- triclinic Ba₆Nb₂O₁₁ [P1]: r2SCAN formation energy -3.08 eV/atom
- monoclinic NiV₂O₆ [C2/m]: r2SCAN+U bulk modulus 64 GPa
- hexagonal La₃RhIrPdSn₃ [P6̄]: r2SCAN colour CIELAB (L*) 76, colour CIELAB (a*) 4, colour CIELAB (b*) 2, colour CIELAB (C*) 4
- orthorhombic Ba₂MgBiSb [Cmc2₁]: r2SCAN+rVV10 with HSE06 band edges p type limit above valence band 0.08 eV, n type limit below conduction band -0.33 eV
- tetragonal EuBi₂O₄Br [P4/mmm], T/K = 600: r2SCAN frequency below which heat is carried in 100 nm grains (50%) 68 cm-1, frequency below which heat is carried in 100 nm grains (90%) 329 cm-1
- anti-K2NiF4-type Ca₄Bi₂O, hole carriers: HSE06 + SOC Seebeck coefficient at 600 K (doping 1e+18 per cm³) 475 μV/K, Seebeck coefficient at 600 K (doping 1e+19 per cm³) 281 μV/K, Seebeck coefficient at 600 K (doping 1e+20 per cm³) 115 μV/K
- triclinic RbH₂ICl₈ [P1̄]: r2SCAN+rVV10 energy above hull 32 meV/atom, cohesive energy 2.20 eV/atom, density 2.51 g/cm³, formation energy with spin-orbit coupling -0.745 eV/atom
- hexagonal Zr₅Sn₃C [P6₃/mcm]: r2SCAN shear modulus 77 GPa, Young's modulus 190 GPa
- monoclinic Ba₂AgZn₃ [Cm]: r2SCAN field gradient Vzz (Ag) 5.78 ×10²¹ V/m², field gradient's asymmetry (Ag) 0.28
- rhombohedral Sc₄Cu₃In [R3̄m]: r2SCAN bulk modulus 89 GPa
- monoclinic V₂Pd₈Zn [C2/m]: r2SCAN states at the Fermi level per eV per atom of its element (V 3d) 1.67, states at the Fermi level per eV per atom of its element (Pd 4d) 0.37, states at the Fermi level per eV per atom of its element (Zn 3d) 0.010
- NH4BePO4 [Pna21]: r2SCAN electrons per atom (filled shells, N 2p) 4.2, band centre from the valence band top (filled shells, N 2p) -7.10 eV, electrons per atom (filled shells, H 1s) 0.5, band centre from the valence band top (filled shells, H 1s) -7.19 eV, electrons per atom (filled shells, P 3p) 1.1, band centre from the valence band top (filled shells, P 3p) -5.15 eV